DFT results

We ran r2SCAN+D3(BJ) on Pt₃Ti₂Se₁₀ (C2/m) and found that its a is 21.79 Å, its cell parameter along the b axis is 3.658 Å, its lattice parameter c is 8.530 Å, its density is 7.460 g/cm^3, its mean nearest-neighbor separation is 2.513 Å and its β angle of the conventional unit cell is 105.6 degrees.